According to PBEsol, Si: silicon with 1 B and 3 N added, and 3 Si removed, structure 653fd5 has an energy relative to the initial configuration of 1.26 eV.